Simulation summary

[r2SCAN] BeZn3STe3 (R3m): unit cell volume (hexagonal axes) = 591.3 Å³, number of atoms in the cell = 24
[SCAN] Sn3Si5 (P-43m): unit cell volume = 200.2 Å³, number of formula units Z = 1
[r2SCAN] johannsenite (CaMnSi2O6): unit cell volume (40 atoms) = 460.8 Å³
[LDA] Pb2GaSbO6 (P4/mmm): unit cell volume (Z = 1) = 123.6 Å³, volume per atom = 12.36 Å³
[MACE-MPA-0 (machine-learned potential)] Ti2W2CN (Imm2) (remark: doubtful: it relaxed to a cell whose proportions differ from the given one's by over 8%): unit cell volume = 151.8 Å³, number of formula units Z = 2, volume per atom = 12.65 Å³
[PBEsol] Mg10ZnAs (Amm2): unit cell volume (24 atoms) = 501.8 Å³, volume per atom = 20.91 Å³
[r2SCAN+U] Ba2ScUO6 (Fm-3m): unit cell volume = 617.2 Å³, number of formula units Z = 4
[r2SCAN] CuPt (P4/mmm): unit cell volume (6 atoms) = 80.70 Å³
[r2SCAN+U] NaMo(SO4)2 (P-3): unit cell volume = 153.2 Å³, number of formula units Z = 1
[rev-vdW-DF2] ordered LaLuP0.5Sb0.5Bi (P2/m): unit cell volume = 244.8 Å³, number of atoms in the cell = 8
[r2SCAN] Mn6AlGe (C2/m): unit cell volume = 225.3 Å³, number of formula units Z = 2, volume per atom = 14.08 Å³
[optB86b-vdW] Ge2As2Te5 (P-3m1): unit cell volume = 247.4 Å³, number of atoms in the cell = 9, volume per atom = 27.49 Å³
[r2SCAN] Cu2ZnO2 (Pca21): unit cell volume (40 atoms) = 485.6 Å³
[HSE06] NiPd5In4 (C2/m): unit cell volume (Z = 2) = 373.0 Å³
[OFR2] K2SO3 (P-3m1): unit cell volume (Z = 2) = 208.5 Å³
[rev-vdW-DF2] Sn6I5Cl7 (Pmn21): unit cell volume = 1108 Å³, number of atoms in the cell = 36